Calculated properties

formula & symmetry & functional & volume [Å³ per atom] \\
\hline
Cs2NaAsBr6 & No. 225 & r²SCAN+rVV10 & 33.1 \\